Simulation summary

Compound  Symmetry  Method  γ_surf [J m-2]
orthorhombic CaMg₅Zn₂(103) slab  Immm, #71  r²SCAN  0.75